DFT results

According to DFT-HSE06, TiOF [P41212] has a calculated direct gap Eg^dir of 2.67 eV. At the DFT-HSE06 level, C8H16N2O4 [P21/c] shows a calculated direct gap Eg^dir of 6.37 eV and a calculated electronic band gap Eg with SOC included of 6.36 eV. According to DFT-HSE06, Pb3SnBr8 [R-3m] has a calculated direct gap Eg^dir of 2.94 eV, a calculated electronic band gap Eg with SOC included of 2.49 eV and a calculated smallest same-k valence-to-conduction gap with SOC of 2.53 eV. Experimentally, ZrSiO4 (I41/amd) has a band gap of 6.5 eV (body-centred tetragonal, approximate). According to GW (G₀W₀@r2SCAN), zircon-type ZrSiO4 has a calculated direct gap Eg^dir of 7.59 eV, a quasi-particle pole strength at the valence band top of 0.78, a Z factor at the conduction band edge of 0.81, a calculated electronic band gap Eg with SOC included of 7.30 eV and a calculated smallest same-k valence-to-conduction gap with SOC of 7.59 eV. According to DFT-HSE06, Pr5Ru2O12 [C2/m] (remark: 4f levels left out) has a calculated direct gap Eg^dir of 1.95 eV. According to r2SCAN+U, SrUF6 [Fm-3m] has a calculated direct gap Eg^dir of 2.22 eV and a calculated electronic band gap Eg with SOC included of 1.96 eV. According to DFT-HSE06, Na2AgRhF8 [Cmmm] has a calculated direct gap Eg^dir of 2.05 eV. At the r2SCAN+rVV10 level, C6H5CuOS [P212121] shows a calculated direct gap Eg^dir of 1.43 eV. At the DFT-HSE06 level, K2MnU2Se6 [C2/m] shows a calculated direct gap Eg^dir of 1.90 eV. At the DFT-HSE06 level, KNbS2 [P63/mmc] shows a calculated direct gap Eg^dir of 1.60 eV and a calculated electronic band gap Eg with SOC included of 1.28 eV. At the r2SCAN+rVV10 level, Mg5N2S2 [P-3m1] shows a calculated direct gap Eg^dir of 2.61 eV. According to DFT-HSE06, Pb2HgF6 [Immm] has a calculated direct gap Eg^dir of 4.43 eV, a calculated electronic band gap Eg with SOC included of 4.08 eV and a calculated smallest same-k valence-to-conduction gap with SOC of 4.35 eV. According to DFT-HSE06, Cs2CeS2Cl2 [I4/mmm] has a calculated direct gap Eg^dir of 1.37 eV, a calculated electronic band gap Eg with SOC included of 1.19 eV and a calculated smallest same-k valence-to-conduction gap with SOC of 1.19 eV. According to DFT-r2SCAN, Sr4Bi2O [I4/mmm] has a calculated direct gap Eg^dir of 1.43 eV. At the DFT-HSE06 level, SrCu2O4 [I41/a] shows a calculated direct gap Eg^dir of 2.31 eV and a calculated electronic band gap Eg with SOC included of 2.31 eV. According to DFT-HSE06, Li2HgZnF6 [R3] has a calculated direct gap Eg^dir of 4.61 eV, a calculated electronic band gap Eg with SOC included of 4.48 eV and a calculated smallest same-k valence-to-conduction gap with SOC of 4.48 eV.